Simulation summary

| formula | space group | case | theory | adsorption energy of F by r2SCAN [eV] |
|---|---|---|---|---|
| Ti₄NbGe₃ | P3̄1m, No. 162 | (0001)-oriented surface, slab: large | DFT-r2SCAN | -2.693 |